We ran r2SCAN meta-GGA on Ca2GaPd3 [R-3m] and found that its unit cell volume (hexagonal axes, 18 atoms) is 337.3 Å³ and its volume per atom is 18.74 Å³. We ran r2SCAN meta-GGA on AgBiCu2Se4 [Fmm2] and found that its unit cell volume is 798.4 Å³, its number of atoms in the cell is 32 and its volume per atom is 24.95 Å³.